Li$_4$Ni$_3$Co$_3$O$_{12}$ (P$\bar{1}$, no. 2)
functional: r2SCAN+U
energy above hull (E$_{hull}$): 63 meV per atom
ρ$_{calc}$: 4.81 g/cm^3

Hf$_3$SiO$_8$ (P$\bar{4}$3m, no. 215)
functional: r2SCAN meta-GGA
energy above hull (E$_{hull}$): 69 meV per atom
cohesion energy: 7.43 eV atom⁻¹
ρ$_{calc}$: 9.20 g/cm^3
ΔE$_f$ with SOC: -3.553 eV atom⁻¹

Fr4OsO6 (R-3c)
functional: r2SCAN meta-GGA
energy above hull (E$_{hull}$): 0.0 meV per atom
ρ$_{calc}$: 7.42 g/cm^3
ΔE$_f$ with SOC: -1.479 eV atom⁻¹

B$_6$H$_{10}$ (Cmc2$_1$, no. 36)
functional: r2SCAN+rVV10
energy above hull (E$_{hull}$): 47 meV per atom
cohesion energy: 3.86 eV atom⁻¹
ρ$_{calc}$: 0.89 g/cm^3
observed: B6H10 (orthorhombic): density 0.86 g/cm³ (solid, below its melting point)

SrSnF$_6$ (Fm$\bar{3}$m, no. 225)
functional: r2SCAN meta-GGA
energy above hull (E$_{hull}$): 16 meV per atom
cohesion energy: 4.61 eV atom⁻¹
ρ$_{calc}$: 3.17 g/cm^3
ΔE$_f$ with SOC: -3.316 eV atom⁻¹

ZnInGaTe3S (P1)
functional: r2SCAN+rVV10
energy above hull (E$_{hull}$): 39 meV per atom
cohesion energy: 3.10 eV atom⁻¹
ρ$_{calc}$: 5.34 g/cm^3
ΔE$_f$ with SOC: -0.527 eV atom⁻¹

BaPa(PO$_4$)$_2$ (C2/c, no. 15)
functional: r2SCAN meta-GGA
energy above hull (E$_{hull}$): 0.0 meV per atom
cohesion energy: 6.27 eV atom⁻¹
ρ$_{calc}$: 5.77 g/cm^3
ΔE$_f$ with SOC: -3.099 eV atom⁻¹

ScOI (C2/m, no. 12)
functional: r2SCAN+rVV10
energy above hull (E$_{hull}$): 0.0 meV per atom
cohesion energy: 5.68 eV atom⁻¹
ρ$_{calc}$: 4.67 g/cm^3
ΔE$_f$ with SOC: -2.829 eV atom⁻¹